We ran r2SCAN+U on MnNiZnF₆ (space group P4₂nm) and found that its cell volume V is 214.9 Å³ and its number of formula units Z is 2.
When Li2Cu2UTe4 (space group C2/m) is calculated with r2SCAN+rVV10, the cell volume V (Z = 2) is 455.9 Å³.
When CuPt-ordered Ga₂PAs is calculated with GGA-PBE, the cell volume V (hexagonal axes) is 269.4 Å³ and the number of atoms in the cell is 12.
When Cd₄TeS₃ (space group P4̄3m) is calculated with RPBE+D3, the cell volume V is 221.2 Å³, the number of formula units Z is 1 and the volume per atom is 27.65 Å³.
When GaIn₂Al₃P₄As₂ (space group Cm) is calculated with GGA-PBEsol, the cell volume V is 546.9 Å³ and the number of atoms in the cell is 24.
When HgLaFrS₃ (space group Cmcm) is calculated with r2SCAN+rVV10, the cell volume V is 742.6 Å³, the number of atoms in the cell is 24 and the volume per atom is 30.94 Å³.
We ran MACE-MPA-0 (machine-learned potential) on CuAgZr₄ (space group C2/m) and found that its cell volume V (Z = 2) is 246.0 Å³.
When Sc5IrGa4 (space group P4/mmm) is calculated with r²SCAN, the cell volume V (Z = 1) is 182.1 Å³ and the volume per atom is 18.21 Å³.
We ran PET-OMat-S (machine-learned potential) on WTe₂F (space group R3̄m) and found that its cell volume V (hexagonal axes) is 276.1 Å³, its number of formula units Z is 3 and its volume per atom is 23.01 Å³.
When Sn₂InNaI₆ (space group R3) is calculated with r2SCAN+rVV10, the cell volume V (hexagonal axes, 30 atoms) is 1240 Å³.
When SrLiAs (space group Pnma) is calculated with r²SCAN, the cell volume V is 278.5 Å³ and the number of formula units Z is 4.
When C49 ZrSi₂ is calculated with BEEF-vdW, the cell volume V is 200.9 Å³, the number of atoms in the cell is 12 and the volume per atom is 16.74 Å³.
We ran rev-vdW-DF2 on Ge and found that its cell volume V is 187.7 Å³ and its number of atoms in the cell is 8.
We ran HSE06 on CuRu₄Ta₃ (space group Pmmm) and found that its cell volume V is 119.7 Å³, its number of formula units Z is 1 and its volume per atom is 14.96 Å³.
When hcp Al (space group P63/mmc) is calculated with GGA-PBE, the cell volume V is 33.25 Å³ and the number of atoms in the cell is 2.
We ran rVV10 on NiPtSe₄ (space group P2/m) and found that its cell volume V (6 atoms) is 122.4 Å³.
When HfRhPdZn (space group F-43m) is calculated with r²SCAN, the cell volume V (16 atoms) is 249.3 Å³.
When Al₄TaZr (space group F4̄3m) is calculated with r²SCAN, the cell volume V (Z = 4) is 396.2 Å³.
When HgAgCr₄Se₈ (space group F4̄3m) is calculated with r²SCAN, the cell volume V (Z = 4) is 1244 Å³.
We ran r²SCAN on IrMgK₃H₆ (space group P312) and found that its cell volume V (Z = 1) is 272.6 Å³.
We ran r2SCAN+rVV10 on CTeO₅ (space group P1̄) and found that its cell volume V is 608.2 Å³ and its number of atoms in the cell is 42.
When AgGaSnSiP4 (space group I-4) is calculated with r²SCAN, the cell volume V is 341.6 Å³ and the number of formula units Z is 2.
We ran r²SCAN on WIn₂Ba₃O₉ (space group P3̄m1) and found that its cell volume V is 216.9 Å³ and its number of formula units Z is 1.
We ran GGA-PBEsol on Zn₅Ag (space group P4/mmm) and found that its cell volume V is 86.91 Å³ and its number of formula units Z is 1.